rhombohedral UGeCl₆ (space group R-3, no. 148) / r2SCAN+U / formation energy: -1.59 eV per atom
BaH2 (space group Pnma) / BLYP / formation energy: -0.55 eV per atom; vs experiment: formation enthalpy -178.7 kJ/mol (single crystal, 298 K)
Cs2NaNiPd2RhTe6 (space group C2/m) / r2SCAN+rVV10 / formation energy: -0.68 eV per atom
orthorhombic MoHfC (space group Fmmm, no. 69) / r2SCAN / formation energy: -0.05 eV per atom
cubic SnFe₃ (space group Pm-3m, no. 221) / r2SCAN / formation energy: 0.09 eV per atom
monoclinic PaFeBiO₅ (space group C2/c, no. 15) / r2SCAN+U / formation energy: -2.38 eV per atom
orthorhombic Au₄Rh (space group Immm, no. 71) / PBEsol / formation energy: 0.10 eV per atom
tetragonal GaInCdS₄ (space group I-4, no. 82) / r2SCAN+rVV10 / formation energy: -0.80 eV per atom
orthorhombic AlAu₆Sc₅ (space group Immm, no. 71) / r2SCAN / formation energy: -0.81 eV per atom
orthorhombic VTiMg₁₄O₁₆ (space group Pmmm, no. 47) / r2SCAN+U / formation energy: -2.93 eV per atom
orthorhombic calcium scandium oxide (space group Cmcm, no. 63) / r2SCAN / formation energy: -3.68 eV per atom
monoclinic Ta₂AgNaN₄ (space group C2, no. 5), chemically ordered, C2 / HSE06 / formation energy: -0.73 eV per atom